First-principles data

Calculations on the (110) surface plane of VWFe2 (space group P4/mmm, #123) (slab thickness = 5.8 Å) with DFT (PBEsol) yield a mean NN distance of 2.413 Å, a film thickness measured between the outermost atomic centers of 4.139 Å and a minimum interatomic distance of 2.328 Å.
With r2SCAN+U, we obtain for YCrTeO6 (space group P-31c) a modulus of rigidity of 79.7 GPa, a modulus of elasticity of 205 GPa, a negative ratio of transverse to axial strain of 0.29, a theoretical density of 5.48 g cm⁻³, a hydrostatic bulk modulus of 157 GPa and a universal anisotropic index of 0.44.
With DFT (r2SCAN), we obtain for Sc6Ru5Pt (space group Cmmm, #65) a real part of the dielectric function at 633 nm of 1.9 and an imaginary dielectric function ε_2(633 nm) of 11.
Calculations on Ni6Cu5Zn (space group Immm, #71) with DFT (r2SCAN) yield a magnetization M of 0.1 μ_B/atom.
Calculations on ZrSc7Bi4 (space group I-42m, #121) (constrained to the ZrSc7Sb4 lattice) with DFT (r2SCAN) yield a softest optical mode frequency at q = 0 (negative if unstable) of 63.25 1/cm.
Calculations on Hf2MoIn (space group P4/mmm, #123) (under 2 GPa) with WC yield a softest optical mode frequency at q = 0 (negative if unstable) of 92.30 1/cm.
Calculations on WNi9Al2 (space group P4/mmm) with DFT (r2SCAN) yield a tungsten 5d density of states at the Fermi energy per eV per tungsten atom of 0.38, a nickel 3d density of states at the Fermi energy per eV per nickel atom of 0.22 and an aluminum 3p density of states at the Fermi energy per eV per aluminum atom of 0.12.
Calculations on NiAs-type PtSb (space group P63/mmc) with PBEsol with spin–orbit coupling yield an ω_p of 6.1 eV, a square root of the mean-square Fermi velocity of 0.78 ×10⁶ m/s, a N_↑(E_F) + N_↓(E_F) of 0.47 per eV per atom, a λ_ep of 0.62, a transport electron-phonon coupling constant of 0.64 and a phonon energy at which the cumulative transport electron-phonon coupling reaches half its total of 7.1 meV.
Calculations on a F-for-S substitution (F_S) in skutterudite Co2Ge3S3 (Wyckoff position 18f (0.02, 0.84, 0.83), at the chemical potential limit most favorable to the defect) with r2SCAN with HSE06 band edges (remark: further charges may be stable) yield a formation energy E_f of the defect with charge +1 for a Fermi level at the top of the valence band of 1.17 eV, a formation energy E_f of the defect with charge 0 for a Fermi level at the top of the valence band of 2.07 eV, a formation energy E_f of the defect with charge -1 for a Fermi level at the top of the valence band of 3.10 eV and a formation energy E_f of the defect with charge -3 for a Fermi level at the top of the valence band of 5.97 eV.
Calculations on AlMoO4 (space group Cmmm, #65) (calculated at 300 K) with r2SCAN+U yield a 3rd-order/2nd-order force ratio in percent for thermal displacements with classical statistics of 13, a 4ph percentage of the scattering rate of heat-carrying modes of 5 and a percentage of lattice thermal conductivity from wave-like tunnelling of 2.
Calculations on Cl on N's site in Si2ON2 (space group Cmc21) with r2SCAN with HSE06 band edges yield a transition level (+2/0) above E_v of 2.70 eV, a transition level (+2/0) below E_c of 3.91 eV, an acceptor level (0/-1) above E_v of 4.09 eV, an acceptor level (0/-1) below E_c of 2.52 eV, a double acceptor level (-1/-2) above E_v of 4.58 eV and a double acceptor level (-1/-2) below E_c of 2.03 eV.
Calculations on W2Al (space group P-3m1, #164) with DFT (r2SCAN) yield a mean ε2 over 800–2500 nm (interband only, no Drude term) of 17.
Calculations on MgVF6 (space group C2) with r2SCAN+U yield an average atomic basin volume of magnesium from Bader analysis of 4.6 Å³, an average atomic basin volume of vanadium from Bader analysis of 6.4 Å³ and an average atomic basin volume of fluorine from Bader analysis of 13.5 Å³.
Calculations on Ti3Ta7 (space group C2/m, #12) with DFT (PBEsol) yield a N(E) within ~0.2 eV of E_F of 1.682 states/eV per atom.
Calculations on K2Np2S5 (space group Cmce, #64) with DFT (r2SCAN) yield a saturation magnetic polarisation J_s of 0.31 T and a spin polarization of the density of states at the Fermi level of 100 %.
Calculations on Ra3Sb2S8 (space group P-3m1, #164) with hybrid DFT (HSE06) yield a theoretical smallest valence-to-conduction band separation at the same k-point of 2.47 eV, a theoretical band-gap energy (incl. SOC) of 2.46 eV and a theoretical minimum direct band gap with spin-orbit coupling of 2.48 eV.
With optB88-vdW, we obtain for TaWS2Se2 (space group P3m1, #156) a softest optical mode frequency at q = 0 (negative if unstable) of 21.04 1/cm.
Calculations on the neutral Si vacancy (V_Si) in Sr13Al6Si8O (space group C2/m, #12) (4i site at (0.13, 0, 0.96), Si-rich conditions) with DFT (r2SCAN) yield a defect formation energy of 1.5 eV.
Calculations on Mg5Ir2AgIn2 (space group P4/mbm) with DFT (r2SCAN) yield a g(E_F) of 0.28 per eV per atom.
Calculations on AlTe (space group P63/mmc) with r2SCAN+rVV10 yield a d_NN(Al–Al) of 2.56 Å and a NN Al–Te separation of 2.67 Å.
Calculations on P-3m1 HfTe2(0001) on a P63mc ZnS(0001)A substrate with r2SCAN+rVV10 yield a shortest nearest-neighbor distance across the interface of 3.42 Å and a potential step due to the interface dipole of 0.0182 eV.
With hybrid DFT (HSE06), we obtain for the (110) surface plane of Y8FeGa2 (space group C2/m, #12) (slab thickness = 4.8 Å) a N(E) within ~0.2 eV of E_F of 0.686 states/eV per atom.
With DFT (LDA), we obtain for an I-for-Te substitution (I_Te) in NaCl-type GaTe (1 in every 16 substituted) a N(E) within ~0.4 eV of E_F of 0.387 states/eV per atom.
With DFT (r2SCAN), we obtain for the neutral Si vacancy (V_Si) in CsBeSiH5 (space group C2/m, #12) (Si-rich chemical potentials) a defect formation energy of 0.1 eV.